Computed values

formula	space group	method	result
MnFe2Co2	Imm2	MEAM (force field)	volume of the conventional unit cell (Z = 2) 115.8 Å³
Al1 Co5	P6̄2m	MEAM (force field)	cell volume 69.60 Å³; number of formula units Z 1
Na3Ca2PaO6	C2/m	r²SCAN	unit-cell volume 335.3 Å³; number of atoms in the cell 24
L12 Ni₃Pt	-	PBEsol	unit cell volume 46.68 Å³; number of formula units Z 1; volume per atom 11.67 Å³
Ta2 W1	P1̄	EAM (force field)	cell volume (Z = 2) 103.0 Å³
Cs3SbAsCl9	P3m1	TPSS	cell volume V (Z = 1) 492.0 Å³
Ag2MgSiS4	Pc	r²SCAN+rVV10	unit-cell volume (16 atoms) 342.6 Å³; volume per atom 21.41 Å³
aluminium antimonide (AlSb)	-	r²SCAN+rVV10	cell volume (Z = 4) 233.6 Å³
Cd3BeS3Se	P3m1	PBE	volume of the unit cell 191.9 Å³; number of atoms in the cell 8
Al4 Co1 Ni2 Rh1	Pmmm	PBEsol	unit cell volume (Z = 1) 96.09 Å³; volume per atom 12.01 Å³
calcite-type iron(III) borate	-	r²SCAN+U	conventional cell volume (hexagonal axes) 270.3 Å³; number of formula units Z 6
Co1 V1	I4₁/amd	r²SCAN	unit-cell volume (Z = 4) 93.92 Å³